Simulation summary

crystal, symmetry, theory, result
C15H13N3O2, P-1, r²SCAN+rVV10, effective mass of electrons 6.50 m₀
LiFeSi2O6 pyroxene, C2/c, r²SCAN+U, energy above the hull (EAH) 0.0 meV per atom; D_calc 3.41 g/cm³